compound & symmetry & method & result \\
\hline
rhombohedral Mg$_4$SSe$_3$ & R3m & r²SCAN & cell volume V (hexagonal axes, 24 atoms) 608.5 Å³ \\
defect chalcopyrite CdGa2Se4 & I-4 & r2SCAN+rVV10 & volume of the unit cell (Z = 2) 357.1 Å³; volume per atom 25.51 Å³ \\
tetragonal MnPt$_7$ & I4/mmm & MACE-MPA-0 (machine-learned potential) & unit cell volume 247.9 Å³; number of atoms in the cell 16; volume per atom 15.49 Å³ \\
tetragonal TiAu$_5$As & P4/mmm & PET-OMat-S (machine-learned potential) & conventional cell volume 133.6 Å³; number of formula units Z 1; volume per atom 19.09 Å³ \\